Simulation summary

At the r2SCAN level, InGa$_{6}$N$_{7}$ in R3m, no. 160 (uniaxial strain ε = -1.5% along [1$\bar{1}$00]) shows a harmonic average of the effective mass of holes over crystal directions of 0.589 m0, an energy difference ΔE with respect to the unstrained lattice of 2.294 meV per atom and a uniaxial tensile stress (negative in compression) of -3.887 GPa. According to PBEsol, Na$_{3}$SH in Pm$\bar{3}$m, no. 221 has a harmonic average of the effective mass of holes over crystal directions of 1.363 m0, a polycrystalline shear modulus in the Voigt-Reuss-Hill approximation of 23.72 GPa, an E$_{VRH}$ of 56.58 GPa, an elastic stiffness c11 of 67.52 GPa and an elastic stiffness c12 of 12.31 GPa.